First-principles data

formula; space group; case; method; remark; result
monoclinic F10SrTe2; C2/c, monoclinic; -; r²SCAN+rVV10 and r²SCAN; -; "Frohlich constant for electrons 5.97; dimensionless Fröhlich hole–phonon coupling constant 8.93; effective LO phonon energy ħω_LO 40 meV"
F-43m ZnSe(110) on Pmc21 ScAlN2(110) [wurtzite (10-10)]; -; -; r²SCAN+rVV10; -; "work of separation (WoS) 1.05 J/m2; minimum distance across the interface d_min 1.97 Å; interface dipole Δ 1.90 eV"
monoclinic BiCeFe2O6; Pc, monoclinic; -; r²SCAN+U; -; "distance to the convex hull 40 meV per atom; crystallographic density D_x 7.63 g/cc"
Y6Mg23Ru; Fm-3m; -; DFT-r2SCAN; -; Fermi-level density of states 0.67 per eV per atom
rock-salt PY; -; conduction electrons; r²SCAN with spin–orbit coupling; The undoped crystal's own electrons and holes change the coefficient by 10 μV/K or more up to 10²⁰ per cm³ at 300 K, up to 10²⁰ at 600 K and up to 10²⁰ at 900 K, and the second set's often at heavier doping and lower temperature too. Those values hang on the overlap, and on giving electrons and holes the same relaxation time. r2SCAN can close a real gap. HSE06 gives these bands no gap; "thermopower at 600 K for a doping level of 1e+18 cm⁻³ -12 μV K⁻¹; thermopower at 600 K for a doping level of 1e+19 cm⁻³ -12 μV K⁻¹; thermopower at 600 K for a doping level of 1e+20 cm⁻³ -16 μV K⁻¹; thermopower at 600 K for a doping level of 1e+21 cm⁻³ -33 μV K⁻¹"
orthorhombic AlMn4Zn; Cmmm, orthorhombic; -; r²SCAN+rVV10; -; average DOS within approximately ±0.2 eV of the Fermi level 0.821 states/eV per atom
YBiO4; P21/c; -; DFT-r2SCAN; -; "crystallographic density D_x 7.59 g/cc; cohesive energy E_c 5.13 eV/atom"
rhombohedral InO3Sc; R-3, rhombohedral; -; SCAN; -; average electron effective mass 0.45 m_0
tetragonal MnCmO4; I4_1/amd, tetragonal; -; r²SCAN+U; -; "electron effective mass in the ab plane 6.9 m_0; electron effective mass along c 2.3 m_0"
NiPtAu2Ag4; Pm; +3% biaxial strain in the (001) plane; EAM (force field); -; atomic volume 16.4 Å3/atom
hexagonal GaN2Sc2V (0001) surface; P6_3/mmc, hexagonal; -; DFT-r2SCAN; -; surface energy 1.86 J/m2
triclinic Ca4HfN4; P-1, triclinic; -; DFT-r2SCAN; -; bulk modulus K 95 GPa
monoclinic AlBiS3; P2_1/m, monoclinic; -; DFT-PBEsol; -; "frequency of the lowest Γ-point optical mode (negative values denote imaginary frequencies) 42.61 cm⁻¹; relative permittivity ε_r (electronic contribution, averaged over directions) 9.090; mean κ_lat (T = 300 K) 3.356 W/m·K; Tr(κ_L)/3 at 300 K with zero isotopic mass variance 3.363 W/m·K; directionally averaged long-wavelength refractive index 3.015"
SrCuMnSe3; P21/m; -; DFT-r2SCAN; -; heat of formation -1.11 eV/atom
monoclinic Ag3Cu; C2/m, monoclinic; -; DFT-r2SCAN; -; theoretical energy band gap 0.00 eV
monoclinic Ca2MoO6Sn; P2_1/c, monoclinic; -; DFT-r2SCAN; -; "V_zz(Ca) -2.42 ×10²¹ V/m²; asymmetry parameter of the electric field gradient at Ca 0.08; Ca quadrupolar coupling magnitude 2.39 MHz; highest-frequency Ca NQR line 0.511 MHz; V_zz(Sn) -5.77 ×10²¹ V/m²; asymmetry parameter of the electric field gradient at Sn 0.54"
orthorhombic BaCu2Se4Sn; Ama2, orthorhombic; -; strained cells' levels (r²SCAN, without spin-orbit coupling); -; valence-band deformation potential 1.4 eV
B2 ScAl; Pm-3m; Sc 2p3/2 core level; DFT-HSE06; -; binding energy E_B (E_F = 0) 397.98 eV
TmCuZnAs2; P3m1; -; DFT-r2SCAN; 4f moments left out; magnetic moment 0.00 μ_B/atom
tetragonal As3La2Pt4Zn; P-4m2, tetragonal; -; DFT-r2SCAN; -; theoretical energy band gap 0.00 eV
HfTi2Pd4As4; Pm; -; HSE06 with spin–orbit coupling; -; "equilibrium electron-hole pair density of the undoped crystal at 300 K 1.8e+20 cm⁻³; equilibrium electron-hole pair density of the undoped crystal at 600 K 2.4e+20 cm⁻³; equilibrium electron-hole pair density of the undoped crystal at 900 K 3.4e+20 cm⁻³"
trigonal O4Rb2TbY; P-3m1, trigonal; Va_Y; r²SCAN with HSE06 band edges; -; "number of unpaired spins in charge state -2 1; number of unpaired spins in charge state -3 0.00"
rhombohedral perovskite AlBiO3; -; Al_i, at the allowed chemical potentials that minimize its formation energy; r²SCAN with HSE06 band edges; further charges may be stable; defect formation energy at the valence band maximum (q = +3) -2.37 eV
tetragonal In2IrPd; P4/mmm, tetragonal; -; DFT-r2SCAN; -; Fermi-level density of states 0.22 per eV per atom
NdIrIn2; Cmcm; -; DFT-r2SCAN; -; "C11 145 GPa; C12 76.1 GPa; C13 96.9 GPa; C22 129 GPa; C23 71.0 GPa; C33 113 GPa"
FeCo(110) [Pm-3m]/SrH2(100) [Pnma] stack; -; -; r²SCAN+rVV10; this method failed a lab check: work of separation; work of separation (WoS) 1.73 J/m2
monoclinic Cu2Se5Sr2Zr; C2/m, monoclinic; -; DFT-r2SCAN; without LO-TO splitting; highest optical phonon frequency at Γ 215 cm⁻¹
monoclinic BaO13S4; C2/c, monoclinic; -; DFT-r2SCAN; -; "NN S–O separation 1.43 Å; NN Ba–O separation 2.76 Å"
Nb4H3S8; P-6m2; -; r²SCAN+rVV10; -; "distance to the convex hull 6 meV per atom; cohesive energy E_c 4.96 eV/atom; crystallographic density D_x 4.33 g/cc"
trigonal CF2Sc2; P-3m1, trigonal; -; r²SCAN+rVV10; -; "G-modulus 63.9 GPa; Young's modulus 155 GPa; Poisson's ratio 0.21; crystallographic density D_x 3.82 g/cc; modulus of hydrostatic compression 58.8 GPa; universal elastic anisotropy (A_U) 4.5"
tetragonal AgY3Zn2; P4/mmm, tetragonal; -; MACE-MPA-0 (machine-learned potential); -; bulk modulus K 60 GPa
rhombohedral ClCsO3; R3m, rhombohedral; -; DFT-r2SCAN; -; "C11 35.6 GPa; C12 12.8 GPa; C13 12.1 GPa; C33 21.8 GPa; C44 9.8 GPa; C14 -2.1 GPa"